r²SCAN run on Y₄GeAs₂Se in P2/m, No. 10 finished: 400–700 nm absorption cross section per volume of a sphere in water in the small-particle limit = 13 μm²/μm³, 700–1350 nm absorption cross section per volume of a sphere in water in the small-particle limit = 7.1 μm²/μm³
r²SCAN run on Sc₂CSe in R3̄m, No. 166 finished: 400–700 nm absorption cross section per volume of a sphere in water in the small-particle limit = 12 μm²/μm³, 700–1350 nm absorption cross section per volume of a sphere in water in the small-particle limit = 2.3 μm²/μm³
r²SCAN run on Mg₂IrPt in Fm3̄m, No. 225 finished: 400–700 nm absorption cross section per volume of a sphere in water in the small-particle limit = 21 μm²/μm³, 700–1350 nm absorption cross section per volume of a sphere in water in the small-particle limit = 4.2 μm²/μm³
r2SCAN+rVV10 run on YTe₂ in P4/nmm, No. 129 finished: 400–700 nm absorption cross section per volume of a sphere in water in the small-particle limit = 11 μm²/μm³, 700–1350 nm absorption cross section per volume of a sphere in water in the small-particle limit = 11 μm²/μm³
r²SCAN run on Ca₃Au₂Ge₄ in C2/m, No. 12 finished: 400–700 nm absorption cross section per volume of a sphere in water in the small-particle limit = 15 μm²/μm³, 700–1350 nm absorption cross section per volume of a sphere in water in the small-particle limit = 7.4 μm²/μm³
r2SCAN+rVV10 run on Mg₂InBi₂ in P2₁/m, No. 11 finished: 400–700 nm absorption cross section per volume of a sphere in water in the small-particle limit = 10 μm²/μm³, 700–1350 nm absorption cross section per volume of a sphere in water in the small-particle limit = 4.1 μm²/μm³
r²SCAN run on TiNbFeCo in F-43m finished: 400–700 nm absorption cross section per volume of a sphere in water in the small-particle limit = 9.8 μm²/μm³, 700–1350 nm absorption cross section per volume of a sphere in water in the small-particle limit = 4.9 μm²/μm³
r²SCAN run on ScZr₅Ir₆ in C2/m, No. 12 finished: 400–700 nm absorption cross section per volume of a sphere in water in the small-particle limit = 14 μm²/μm³, 700–1350 nm absorption cross section per volume of a sphere in water in the small-particle limit = 4.6 μm²/μm³
r2SCAN+rVV10 run on La5AuSe4 in Immm finished: 400–700 nm absorption cross section per volume of a sphere in water in the small-particle limit = 27 μm²/μm³, 700–1350 nm absorption cross section per volume of a sphere in water in the small-particle limit = 13 μm²/μm³
r2SCAN+rVV10 run on CaLa2YBi4 in P2/m finished: 400–700 nm absorption cross section per volume of a sphere in water in the small-particle limit = 13 μm²/μm³, 700–1350 nm absorption cross section per volume of a sphere in water in the small-particle limit = 8.9 μm²/μm³
r²SCAN run on VRh₆Zn₅ in Cmmm, No. 65 finished: 400–700 nm absorption cross section per volume of a sphere in water in the small-particle limit = 12 μm²/μm³, 700–1350 nm absorption cross section per volume of a sphere in water in the small-particle limit = 4.1 μm²/μm³
r²SCAN run on BaAu₃GaAl in Cmcm, No. 63 finished: 400–700 nm absorption cross section per volume of a sphere in water in the small-particle limit = 23 μm²/μm³, 700–1350 nm absorption cross section per volume of a sphere in water in the small-particle limit = 6.3 μm²/μm³